Computed values

According to MACE-MPA-0 (machine-learned potential), Ag4Mg5Al (P4/mmm) has a unit cell volume of 186.7 Å³ and a number of atoms in the cell of 10.
At the r2SCAN+rVV10 level, Fr4FeGa3S8 (P1) shows a unit cell volume of 498.7 Å³ and a number of formula units Z of 1.
At the optPBE-vdW level, LaCO (C2/m, monoclinic) shows a unit-cell volume of 209.8 Å³, a number of atoms in the cell of 12 and a volume per atom of 17.48 Å³.
According to PET-OMat-S (machine-learned potential), Os₂LaSi₂ (I4/mmm, tetragonal) has a cell volume of 180.5 Å³ and a number of atoms in the cell of 10.
According to RPBE, Cu₅Ca (P6/mmm, hexagonal) has a unit-cell volume (6 atoms) of 96.33 Å³.
At the r2SCAN meta-GGA level, UCr₂K₂S₆ (C2/m, monoclinic) shows a conventional cell volume (Z = 2) of 527.1 Å³.
According to r2SCAN meta-GGA, TaTi₂N₃ (Immm, orthorhombic) has a volume of the unit cell of 118.7 Å³ and a number of formula units Z of 2.
According to DFT (PBEsol), NiPt₂Co₃Fe₂ (I-4m2, tetragonal) has a volume of the conventional unit cell of 191.0 Å³ and a number of atoms in the cell of 16.
At the optPBE-vdW level, Cs2La2SSe3 (P3m1) shows a volume of the conventional unit cell (8 atoms) of 286.0 Å³ and a volume per atom of 35.75 Å³.
According to AM05, trigonal SbI₃ (remark: it relaxed far from the starting structure) has a unit cell volume (hexagonal axes, 24 atoms) of 1828 Å³.
According to SevenNet-l3i5 (machine-learned potential), Al2PAsO8 (Cmmm) has a unit cell volume of 210.9 Å³ and a number of formula units Z of 2.
At the r2SCAN meta-GGA level, In₂Zn₅Te₈ (I-4m2, tetragonal) shows a volume of the conventional unit cell of 937.5 Å³ and a number of atoms in the cell of 30.
At the DFT (PBE) level, Al₁₀MoNb (P312, trigonal) shows a volume of the conventional unit cell (Z = 1) of 190.4 Å³ and a volume per atom of 15.86 Å³.
At the r2SCAN+rVV10 level, SrGe₃Cl₈ (Cm, monoclinic) shows a unit cell volume of 665.3 Å³ and a number of atoms in the cell of 24.
According to r2SCAN meta-GGA, AlGa₂Ag (P3m1, trigonal) has a unit cell volume (Z = 1) of 69.40 Å³.
According to SevenNet-l3i5 (machine-learned potential), Sc4SbTe3 (I4/mmm) has a unit-cell volume of 406.3 Å³ and a number of atoms in the cell of 16.